Calculated properties

Calculations on monoclinic TlAgCo2Cl6 (C2/c) with r2SCAN+U+rVV10 yield a n(Tl 6s) per atom summed over filled states of 2.0, a Tl 6s-band center vs. VBM (occupied states) of -3.36 eV, a n(Tl 6p) per atom summed over filled states of 0.8, a n(Ag 4d) per atom summed over filled states of 9.9, an Ag 4d-band center vs. VBM (occupied states) of -1.60 eV and a n(Co 3d) per atom summed over filled states of 7.2.